First-principles data

crystal; space group; theory; result
tetragonal In2SbBi; No. 122; DFT-LDA; "unit cell volume 568.2 Å³; number of atoms in the cell 16; volume per atom 35.51 Å³"
BaMn2Sn2; I4/mmm; hybrid DFT (HSE06); unit cell volume (Z = 2) 274.3 Å³
monoclinic Pd2PtP4S2; No. 14; r2SCAN+rVV10; unit cell volume (18 atoms) 319.0 Å³
LaP2; Fm-3m; DFT (PBEsol); unit cell volume (Z = 4) 301.6 Å³
tetragonal AgCuAl; No. 107; DFT (PBE); "unit cell volume (Z = 2) 88.81 Å³; volume per atom 14.80 Å³"
monoclinic HfZrSe2Te2; No. 6; DFT-LDA; unit cell volume (6 atoms) 152.5 Å³
tetragonal In2AlAs2Sb; No. 119; DFT (r2SCAN); unit cell volume (12 atoms) 341.7 Å³
orthorhombic Ba(BF4)F; No. 31; DFT (r2SCAN); "unit cell volume 190.0 Å³; number of atoms in the cell 14"